Calculated properties

formula & space group & functional & result \\
\hline
CuAg & P-6m2 & GGA-PBEsol & unit-cell volume 28.44 Å³; number of atoms in the cell 2; volume per atom 14.22 Å³ \\
rhombohedral InAsTe$_2$ & R$\bar{3}$m, no. 166 & HSEsol & unit-cell volume (hexagonal axes, Z = 3) 331.7 Å³ \\
trigonal Mg$_8$Hf$_3$BiN$_2$ & P$\bar{3}$m1, no. 164 & GGA-PBEsol & unit-cell volume (14 atoms) 277.1 Å³; volume per atom 19.79 Å³ \\
AlSCl & P-1 & rVV10 & unit-cell volume (Z = 2) 142.9 Å³ \\
CdTa2O6 & R3 & r2SCANh & unit-cell volume (hexagonal axes) 346.4 Å³; number of atoms in the cell 27 \\
Mg3Cd2O5 & I4/mmm & GGA-PBEsol & unit-cell volume (20 atoms) 221.6 Å³; volume per atom 11.08 Å³ \\
orthorhombic Mo$_2$N & Pmmn, no. 59 & MS-B86bl & unit-cell volume (6 atoms) 71.70 Å³ \\
tetragonal CaSiN$_2$ & I$\bar{4}$2d, no. 122 & r²SCAN & unit-cell volume 191.7 Å³; number of atoms in the cell 16 \\